DFT (PBEsol) predicts that Zn3Sb2 (P-3m1) has an average volume per atom of 21.5 Å3/atom.